Experiment gives FePS (arsenopyrite type, P21/c) a density of 4.84 g/cm³ (298 K, X-ray density).
Task: estimate the DFT (r2SCAN) result for FePS in Pmn21.
Answer: E_above_hull 28 meV/atom, cohesive energy Ec 4.14 eV per atom, Fermi-level density of states 0.15 per eV per atom, unrenormalized Sommerfeld coefficient γ0 1.05 mJ/(mol K²) and crystallographic density Dx 4.89 g cm⁻³

Q: What does DFT (r2SCAN) give for Ca3Ag2Zn4 in C2/m?
A: The E_above_hull is 46 meV/atom, the cohesive energy Ec is 2.25 eV per atom, the Fermi-level density of states is 0.52 per eV per atom, the unrenormalized Sommerfeld coefficient γ0 is 10.98 mJ/(mol K²) and the crystallographic density Dx is 4.96 g cm⁻³.